{"compound": "cubic ZnS(110)/cubic BeSe(110) junction", "method": "r2SCAN+rVV10 with dielectric-dependent hybrid r2SCAN band edges", "remark": "this method missed its lab check", "conduction offset (film less substrate) [eV]": -0.50}
{"compound": "hexagonal CaIn2P2(0001)/trigonal SrMg2Bi2(0001) junction", "method": "r2SCAN+rVV10 with HSE06 band edges", "conduction offset (film less substrate) [eV]": 0.36}
{"compound": "cubic ZnS(100)/cubic AlP(100) junction, coincidence cell 2", "method": "r2SCAN+rVV10", "remark": "this method missed its lab check", "conduction offset (film less substrate) [eV]": 0.76}
{"compound": "tetragonal CuInS2(110)/cubic AlAs(110) junction", "method": "r2SCAN+rVV10 with dielectric-dependent hybrid r2SCAN band edges", "remark": "this method missed its lab check", "conduction offset (film less substrate) [eV]": -0.95}
{"compound": "chalcopyrite CuInTe2(110)/B3 AlSb(110) junction", "method": "r2SCAN+rVV10 with dielectric-dependent hybrid r2SCAN band edges", "remark": "this method missed its lab check", "conduction offset (film less substrate) [eV]": -0.74}
{"compound": "cubic SrO(100)/rhombohedral GeTe(11-20) junction", "method": "r2SCAN+rVV10 with HSE06 band edges", "conduction offset (film less substrate) [eV]": 3.45}